According to r2SCAN+rVV10, AgTaSb2Te6 in P-1 has an energy of formation of -0.2 eV per atom.

At the r2SCAN+rVV10 level, FePdSe4 in C2/m shows a computed band gap of 0.0 eV.

At the DFT (r2SCAN) level, SrNi5Sb3 in Cmcm shows a states at the Fermi level per eV per atom of its element (Sr 4d) of 0.32, a states at the Fermi level per eV per atom of its element (Ni 3d) of 0.59, a states at the Fermi level per eV per atom of its element (Sb 5s) of 0.034 and a states at the Fermi level per eV per atom of its element (Sb 5p) of 0.32.

According to r2SCAN+U, Bi7Ni3GaSiO24 in P2/c has a bulk modulus of 162 GPa.

According to DD-RSH-CAM, Si on Sb's site in orthorhombic Sb2Se3 in Pnma (site 4c at 0.36 0.25 0.96) has a transition level above valence band (+1/-1) of 1.07 eV and a transition level below conduction band (+1/-1) of 0.31 eV.

At the DFT (r2SCAN) level, Ba2Ag2Zn in C2/m shows a states at the Fermi level of 0.62 per eV per atom.

According to r2SCAN + spin-orbit coupling, hole carriers in Ge2OF2 in C2/m has a Seebeck coefficient at 600 K (doping 1e+18 per cm³) of 722 μV/K, a Seebeck coefficient at 600 K (doping 1e+19 per cm³) of 524 μV/K, a Seebeck coefficient at 600 K (doping 1e+20 per cm³) of 327 μV/K and a Seebeck coefficient at 600 K (doping 1e+21 per cm³) of 143 μV/K.

According to DFT (r2SCAN), Rb4PuO5 in I4 has a distance to the next valence band of its spin of 0.88 eV.

At the DFT (PBEsol) level, D03 Mg3Pr shows a lattice constant a of 7.344 Å, a density of 3.586 g/cm³, a mean distance to the nearest neighbour of 3.180 Å and a shortest distance between two atoms of 3.180 Å. In the lab, it shows a = 7.37 Å (cubic) and a density of 3.485 g/cm³ (Fe3Al type, single crystal).

At the HSE06 + spin-orbit coupling level, Y3Ag3TiS8 in R-3m shows a undoped Seebeck coefficient (900 K) of 693 μV/K.

At the r2SCAN+rVV10 level, the 121Sb Mössbauer parameters of Sr8SbP4 in C2/m shows an isomer shift against InSb (Sb) of 0.96 mm/s, a quadrupole coupling (Sb) of 8.15 mm/s, a field gradient Vzz (Sb) of -18.6 ×10²¹ V/m² and a field gradient's asymmetry (Sb) of 0.21.

At the SevenNet-0+D3(BJ) (machine-learned potential) level, RbAgSiCl6 in P312 shows a bulk modulus of 16 GPa.

According to r2SCAN+rVV10, Ca5SnSe6 in C2/m has a vibrational free energy (50 K) of 26 meV/atom, a vibrational free energy (100 K) of 21 meV/atom, a vibrational free energy (200 K) of 0.0 meV/atom, a vibrational free energy (298 K) of -33 meV/atom, a vibrational free energy (600 K) of -178 meV/atom and a vibrational free energy (1000 K) of -429 meV/atom.

According to DFT (r2SCAN), FrCs4HBr4 in I4/m (+3% uniaxial strain along [100]) has an energy relative to the unstrained cell of 1.990 meV/atom and a uniaxial stress, positive in tension of 0.454 GPa.

At the DFT (r2SCAN) level, MgZrRuRh in P4mm shows a volume of 16 Å³ per atom.

According to r2SCAN+rVV10, Ca8As3PI4 in R-3m has an energy of formation of -1.7 eV per atom.

At the r2SCAN+U level, orthorhombic perovskite NdCoO3 shows a field gradient Vzz (Co) of -0.54 ×10²¹ V/m², a field gradient's asymmetry (Co) of 0.40, a quadrupole coupling size (Co) of 5.46 MHz and a highest NQR line (Co) of 1.15 MHz.

According to hybrid DFT (HSE06), Rb2Al(IO3)6 in R-3 has a computed gap of one spin of 4.76 eV.

According to r2SCAN+rVV10, Au2SbSe3 in C2/m (NSP calculation) has a volume of 25 Å³ per atom.

At the DFT (r2SCAN) level, MnSnSb in Fddd shows a site moments (Mn) of 3.57 μB, a site moments (Sn) of -0.09 μB and a site moments (Sb) of -0.13 μB.

At the GAM level, Zr2ScPt3Pd3In3 in Imm2 (remark: doubtful: the cell and its end members may not have kept one structure) shows an energy of mixing from ScPtPdIn and ZrPtPdIn in the F-43m structure of 1.444 meV/atom.

At the r2SCAN+rVV10 level, K2PdCl4 in P4/mmm shows a bulk modulus of 17 GPa.

According to r2SCAN+U+rVV10, NiSb2F8·6H2O in P2_1/c has an energy of formation of -1.6 eV per atom.

At the SevenNet-l3i5 (machine-learned potential) level, MgHf2Au3 in P4/mmm shows a shear modulus (Hill average) of 17.27 GPa, a Young's modulus (Hill average) of 49.21 GPa, an elastic constant C11 of 112.2 GPa, an elastic constant C12 of 100.3 GPa, an elastic constant C13 of 116.0 GPa and an elastic constant C33 of 149.3 GPa.